V5K3S10 (P1) by r²SCAN → conventional cell volume 390.8 Å³, number of formula units Z 1
SnPbO3 (Amm2) by CHGNet 0.3.0 (machine-learned potential) → cell volume V (Z = 2) 143.5 Å³
Nb2Cd3SbP3 (R3m) by r²SCAN → conventional cell volume (hexagonal axes) 635.3 Å³, number of atoms in the cell 27
MgGa3 (Pm-3m) by SCAN → unit cell volume (Z = 1) 69.44 Å³
TbSmO2Se (P3m1) by r²SCAN → volume of the unit cell 90.35 Å³, number of formula units Z 1, volume per atom 18.07 Å³
Al2NP (R-3m) by PBE+D3(BJ) → unit cell volume (hexagonal axes) 140.3 Å³, number of formula units Z 3
Zn3CdSe2Te2 (P3m1) by PBEsol → unit-cell volume 212.1 Å³, number of atoms in the cell 8, volume per atom 26.51 Å³
Ga2Co3MnW2 (I4mm) by PBEsol → volume of the conventional unit cell 195.7 Å³, number of atoms in the cell 16, volume per atom 12.23 Å³
InPtHfLi (F-43m) by PET-OMAD-S (machine-learned potential) → volume of the conventional unit cell (Z = 4) 267.1 Å³, volume per atom 16.69 Å³
Tl3Hg (Pm-3m) by r²SCAN → volume of the unit cell (Z = 1) 115.1 Å³
Cs2Nb3Tc3S6 (P-6) by r2SCAN+rVV10 → unit cell volume (14 atoms) 331.4 Å³
InCs2AsTe (Pbcm) by r2SCAN+rVV10 → unit cell volume (20 atoms) 844.4 Å³
PtMoNb2 (P4/mmm) by PBEsol → unit cell volume (4 atoms) 65.42 Å³
LaTaN2O (P21/m) by HSE06 → unit cell volume (Z = 2) 174.9 Å³
C40 CrSi2 by r2SCAN0 → unit-cell volume (Z = 3) 101.2 Å³
Al2In4P3Sb2As (R3) by PET-OMat-S (machine-learned potential) → conventional cell volume (hexagonal axes) 1003 Å³, number of formula units Z 3
AlP (P4_2/mnm) by r²SCAN → unit-cell volume (Z = 4) 171.4 Å³
Ru3AlTa (Cmcm) by MS-PBEl → conventional cell volume (20 atoms) 288.5 Å³
Pt2Ni2Mn4B (P4/mmm) by r²SCAN → volume of the unit cell (Z = 1) 116.5 Å³
antiperovskite Mg3AsN (Pm-3m) by r²SCAN → conventional cell volume 73.95 Å³, number of formula units Z 1, volume per atom 14.79 Å³
B2 YAu (Pm-3m) by optB86b-vdW → conventional cell volume 45.56 Å³, number of atoms in the cell 2, volume per atom 22.78 Å³
monoclinic TaBiBa2O6 by MACE-MPA-0 (machine-learned potential) → cell volume V (Z = 2) 326.3 Å³
PbNiO3 (R3c) by r2SCAN+U → volume of the unit cell (hexagonal axes, 30 atoms) 355.2 Å³
Al3PSb2 (Imm2) by LDA → volume of the unit cell 303.5 Å³, number of atoms in the cell 12